V$_2$MoRh [Cmcm, no. 63] / DFT-r2SCAN / ε$_2$^inter(0.5 eV): 84 / ε$_2$^inter(0.75 eV): 65 / ε$_2$^inter(1 eV): 55 / ε$_2$^inter(1.25 eV): 50 / ε$_2$^inter(1.5 eV): 50 / ε$_2$^inter(2 eV): 43
LiNpCu$_2$P$_2$ [P$\bar{3}$m1, no. 164] / DFT-r2SCAN / ε$_2$^inter(0.5 eV): 10 / ε$_2$^inter(0.75 eV): 11 / ε$_2$^inter(1 eV): 12 / ε$_2$^inter(1.25 eV): 13 / ε$_2$^inter(1.5 eV): 15 / ε$_2$^inter(2 eV): 15